First-principles data

When Ti2V2In in No. 139 is calculated with DFT-r2SCAN, the absorption of a small sphere in water (400 to 700 nm) is 11 μm²/μm³ and the absorption of a small sphere in water (700 to 1350 nm) is 3.6 μm²/μm³.

When BaRhIrZn in No. 160 is calculated with DFT-r2SCAN, the absorption of a small sphere in water (400 to 700 nm) is 16 μm²/μm³ and the absorption of a small sphere in water (700 to 1350 nm) is 5.1 μm²/μm³.

We ran DFT-r2SCAN on Ni4PtCu15 in No. 123 and found that its absorption of a small sphere in water (400 to 700 nm) is 18 μm²/μm³ and its absorption of a small sphere in water (700 to 1350 nm) is 4.4 μm²/μm³.

When MoMn3N in Pm-3m is calculated with DFT-r2SCAN, the absorption of a small sphere in water (400 to 700 nm) is 13 μm²/μm³ and the absorption of a small sphere in water (700 to 1350 nm) is 4.0 μm²/μm³.

When RhHfTe4 in No. 10 is calculated with r2SCAN+rVV10, the absorption of a small sphere in water (400 to 700 nm) is 14 μm²/μm³ and the absorption of a small sphere in water (700 to 1350 nm) is 5.5 μm²/μm³.

We ran r2SCAN+rVV10 on KHg2F6 in No. 12 and found that its absorption of a small sphere in water (400 to 700 nm) is 4.9 μm²/μm³ and its absorption of a small sphere in water (700 to 1350 nm) is 19 μm²/μm³.

We ran DFT-r2SCAN on Fe2NiSi in F-43m and found that its absorption of a small sphere in water (400 to 700 nm) is 16 μm²/μm³ and its absorption of a small sphere in water (700 to 1350 nm) is 7.0 μm²/μm³.

We ran DFT-r2SCAN on Zr5Ru4Rh in No. 123 and found that its absorption of a small sphere in water (400 to 700 nm) is 11 μm²/μm³ and its absorption of a small sphere in water (700 to 1350 nm) is 5.2 μm²/μm³.

We ran DFT-r2SCAN on Y2Ir4SnGe3 in P-4m2 and found that its absorption of a small sphere in water (400 to 700 nm) is 17 μm²/μm³ and its absorption of a small sphere in water (700 to 1350 nm) is 5.8 μm²/μm³.

We ran DFT-r2SCAN on ZrPd7Sb2 in No. 139 and found that its absorption of a small sphere in water (400 to 700 nm) is 13 μm²/μm³ and its absorption of a small sphere in water (700 to 1350 nm) is 4.2 μm²/μm³.

We ran DFT-r2SCAN on Au6GaSn2 in C2/m and found that its absorption of a small sphere in water (400 to 700 nm) is 15 μm²/μm³ and its absorption of a small sphere in water (700 to 1350 nm) is 3.6 μm²/μm³.

When TlInBi in No. 187 is calculated with r2SCAN+rVV10, the absorption of a small sphere in water (400 to 700 nm) is 9.7 μm²/μm³ and the absorption of a small sphere in water (700 to 1350 nm) is 2.8 μm²/μm³.